DFT results

La5Ta2O12 in C2/m by r²SCAN → largest atomic moment 0.16 μB, magnetisation 0.00 T, lead of parallel spins over the best other order -9 meV per magnetic atom
Zn₃Sn₂P₄Te in I4̄m2, temperature: 300 by r2SCAN+rVV10 → lattice thermal conductivity along c at 300 K by the Boltzmann equation in r2SCAN 11.00 W/(m K), rise in the lattice thermal conductivity in r2SCAN with dispersion forces at 300 K with one isotope of each element 10.5 %
CsSmGeSe₄ in P2₁2₁2₁, lattice parameters and atomic positions from r2SCAN+rVV10 by r2SCANh (remark: 4f levels left out) → calculated band gap 2.62 eV [measured: band gap 2.2 eV (orthorhombic)]
NiGa2CrO6 in C2/c by r2SCAN+U → states at the Fermi level per eV per atom of its element (Ni 3d) 0.025, states at the Fermi level per eV per atom of its element (Ga 4s) 0.00, states at the Fermi level per eV per atom of its element (Ga 4p) 0.004, states at the Fermi level per eV per atom of its element (Cr 3d) 0.14, states at the Fermi level per eV per atom of its element (O 2p) 0.023
NaGdSe₂ in R3̄m, -1.6% isotropic strain within the (0001) plane by PET-OMat-S (machine-learned potential) → volume 26.1 Å³ per atom
Y2Ni3MnGe4 in P-4m2 by PBEsol+DMFT → largest lasting moment of a d shell in the paramagnet 2.411 μB, largest instantaneous moment of a d shell 2.917 μB
Ti₃IrO in Cmcm, iridium-site lead (Pb_Ir), site fraction 1/6 by r²SCAN → substitution energy 2.97 eV
TiVN₂ in I4₁/amd, double counting: fixed, bands: pbesol, kelvin: 600 by PBEsol+DMFT at 600 K with a fixed double counting → magnetic ions' share of the states at the poorer edge of the gap by DMFT, taken as 0 if there is no gap or a wide band sets it 0.00 %
SrSiAs2 in I-42d by r2SCAN and r2SCAN+rVV10 → electronic permittivity 9.52, ionic permittivity 7.05, refractive index 3.09, birefringence 0.241, reflectance below the gap 0.261, electronic polarisability 17.7 Å³ per formula unit
InSe₃ in P1 by r2SCAN+rVV10 shifted to the HSE06 gap → refractive index at long wavelengths 2.80, electronic permittivity 7.84, refractive index at 589 nm 3.38, birefringence at long wavelengths 0.519, birefringence at 589 nm 0.874, onset of direct absorption at 1 per μm 1.83 eV
Na(CH₄ON₂)Cl·H₂O in C2, n-type carriers by HSE06 + SOC → highest power factor over relaxation time (300 K) 3.1 ×10¹⁰ W/(m K² s), highest power factor over relaxation time (600 K) 8.6 ×10¹⁰ W/(m K² s), highest power factor over relaxation time (900 K) 15 ×10¹⁰ W/(m K² s)
VMnNiPt in Pmmm by r²SCAN → formation energy -0.50 eV per atom
Ti₄MoNi in P4/mmm by GGA-PBEsol → volume 14.9 Å³ per atom
RaSr₃Mn₄O₁₂ in P6̄m2 by HSE06 → calculated least direct gap 3.46 eV, calculated band gap with spin-orbit coupling 3.38 eV
K₂LiPuCl₆ in P2₁/c by r2SCAN+U → energy above hull 34 meV/atom, density 3.28 g/cm³
Na₃Hg₂RhO₆ in C2/m by HSE06 → calculated band gap 0.80 eV